Formula & Symmetry & Theory & Result \\
\hline
Mg$_{2}$Zn$_{2}$Mo$_{5}$N$_{9}$ & R3m & r2SCAN meta-GGA & unit-cell volume (hexagonal axes, Z = 3) 544.3 Å³ \\
wurtzite CdO & - & SevenNet-l3i5 (machine-learned potential) & unit cell volume 68.45 Å³; number of formula units Z 2 \\
TiNiTe$_{4}$ & P2/m & MACE-MPA-0 (machine-learned potential) & unit-cell volume (Z = 1) 156.0 Å³ \\
NaSrTa$_{2}$O$_{6}$ & Cmmm & r²SCAN+rVV10 & unit cell volume 250.0 Å³; number of formula units Z 2 \\
CsCl-type LiAg & Pm-3m & TPSS & volume of the unit cell 30.59 Å³; number of atoms in the cell 2 \\
ZnCd$_{3}$Te$_{2}$Se$_{2}$ & Fmm2 & DFT (PBE) & unit cell volume 998.1 Å³; number of formula units Z 4 \\
SrTi$_{2}$O$_{2}$F$_{4}$ & I4/mmm & r2SCAN meta-GGA & unit cell volume 225.4 Å³; number of atoms in the cell 18 \\
TaWTiN3 & P-62c & MACE-MPA-0 (machine-learned potential) & unit-cell volume (12 atoms) 125.6 Å³ \\
B2 ScAg & Pm$\bar{3}$m & DFT (PBE) & unit cell volume 40.73 Å³; number of atoms in the cell 2; volume per atom 20.36 Å³ \\
P$_{2}$S$_{8}$ & C222$_{1}$ & r²SCAN+D4 & volume of the unit cell (40 atoms) 1021 Å³ \\
Mg3Sb2 & P-3m1 & r2SCAN meta-GGA & conventional cell volume 131.2 Å³; number of formula units Z 1 \\
antiperovskite Ca3PbO & Pm-3m & r²SCAN+rVV10 & unit cell volume (5 atoms) 113.1 Å³; volume per atom 22.62 Å³ \\